Simulation summary

Compound & Symmetry & Theory & CIE L* & Redness (a*) & b* value & Chroma (C*$_{ab}$) \\
\hline
Cu$_{4}$AgAu & #216 & DFT (r2SCAN) & 85 & -4 & 3 & 5 \\